TlSmS2 (R-3m) / G₀W₀@r2SCAN (remark: 4f levels left out) / one-shot GW band gap: 2.75 eV
Ba3Ta2O8 (No. 166) / G₀W₀@r2SCAN / one-shot GW band gap: 6.74 eV
Zr3GeO8 (No. 121) / G₀W₀@r2SCAN / one-shot GW band gap: 6.16 eV